{"formula": "monoclinic C22H18Br2N2O8", "sg": "C2/m", "xc": "r²SCAN+rVV10", "number of electrons in occupied 2p states per N atom": 3.9, "DOS-weighted average of E − E_VBM over occupied N 2p states [eV]": -7.42, "number of electrons in occupied 4p states per Br atom": 5.0, "DOS-weighted average of E − E_VBM over occupied Br 4p states [eV]": -1.83}
{"formula": "cubic ordered Sn0.5Ge0.5", "sg": "F-43m", "xc": "DFT (LDA)", "volume [Å³ per atom]": 28}
{"formula": "tetragonal In2PbF4", "sg": "I4/mmm", "case": "ultrathin sheet, N = 2 layers", "xc": "DFT (LDA)", "energy of cleavage [J/m2]": 0.5}
{"formula": "K3In2As3", "sg": "Cmce", "xc": "r²SCAN+rVV10", "m*h,b [mₑ]": 2.6, "hole effective mass along a [mₑ]": 3.2, "m*h,∥c [mₑ]": 4.9}
{"formula": "monoclinic aluminum molybdate", "xc": "r²SCANh", "calculated Eg (direct) [eV]": 5.20}
{"formula": "cubic Ca6Mg2Ir", "sg": "Fm-3m", "xc": "DFT (r2SCAN)", "K0 [GPa]": 23}
{"formula": "ThCr2Si2-type TlCo2Se2", "sg": "I4/mmm", "xc": "DFT (r2SCAN)", "splitting between the top valence band and the next same-spin band [eV]": 0.14}
{"formula": "rhombohedral Sb2SSe2", "sg": "R3m", "case": "ultrathin sheet, 1L", "xc": "r²SCAN+D3(BJ)", "average electron effective mass [mₑ]": 0.14}
{"formula": "SrGa4O7", "sg": "Pmn21", "case": "holes", "xc": "r²SCAN+SOC", "remark": "The holes are so heavy that they may hop rather than move in bands, which the calculation assumes", "absolute Seebeck coefficient S(T = 900 K) at doping level N = 1e+18 cm⁻³ [μV K⁻¹]": 820, "absolute Seebeck coefficient S(T = 900 K) at doping level N = 1e+19 cm⁻³ [μV K⁻¹]": 621, "absolute Seebeck coefficient S(T = 900 K) at doping level N = 1e+20 cm⁻³ [μV K⁻¹]": 423, "absolute Seebeck coefficient S(T = 900 K) at doping level N = 1e+21 cm⁻³ [μV K⁻¹]": 224}
{"formula": "FeIn2PuO8", "sg": "Cmmm", "case": "at 300 K", "xc": "r²SCAN+U", "lattice thermal conductivity κL [W/m·K]": 6.4, "lattice contribution to thermal conductivity in the isotopically pure limit [W/m·K]": 6.4, "lattice thermal conductivity at a grain size of 100 nm [W/m·K]": 4.4, "phonon thermal diffusivity [mm²/s]": 2.5, "volumetric specific heat at constant volume [MJ/(m³ K)]": 2.61, "anharmonic phonon line width in % of frequency (heat-capacity-weighted average)": 5.4}
{"formula": "MgGa2", "sg": "P63/mmc", "xc": "DFT (r2SCAN)", "K0 [GPa]": 61}
{"formula": "monoclinic NbW2MoSe8", "sg": "Cm", "case": "neutral niobium on the tungsten site (Nb_W) (site 2 of 2), cell size N_atoms = 24", "xc": "rVV10", "electronic density of states near the Fermi level (within about 0.4 eV) [states/eV per atom]": 0.492}
{"formula": "monoclinic Hf2MoSe6", "sg": "C2/m", "xc": "SOGGA", "magnetic moment [μB per atom]": 0.2}
{"formula": "triclinic CsNaBi", "sg": "P-1", "xc": "r²SCAN shifted to the HSE06 gap+SOC", "static index of refraction (electronic only)": 3.17, "high-frequency dielectric constant": 10.1, "refractive index at 589 nm": 2.58, "Δn(λ → ∞)": 0.399, "589 nm birefringence": 0.763, "optical absorption edge at 1 μm⁻¹ (direct transitions only) [eV]": 0.51}
{"formula": "tetragonal V3B2", "sg": "P4/mbm", "case": "calculated at 300 K", "xc": "DFT (r2SCAN)", "median MFP of heat-carrying phonons [nm]": 270, "median phonon group velocity (heat-carrying modes) [km s⁻¹]": 5.4, "τ_median of heat-conducting phonons [ps]": 48}
{"formula": "cubic ZrRuTe", "sg": "F-43m", "case": "temperature: 900, bands: hse06, carriers: holes, doping: 19", "xc": "AMSET without the carriers' screening of phonons (r²SCAN's bands fitted to HSE06's, with spin-orbit coupling)", "AMSET-predicted Seebeck coefficient α at nh = 10¹⁹ cm⁻³ and T = 900 K [μV K⁻¹]": 599, "p-type PF_max (AMSET, 900 K) [μW/(cm K²)]": 88.3, "p-type PF_max (AMSET, best axis, 900 K) [μW/(cm K²)]": 88.3, "p-type power factor anisotropy at 900 K (AMSET, best-axis peak over worst-axis value at the same doping)": 1.0, "p-type zT_max at 900 K for an assumed κ_lat": 2.65}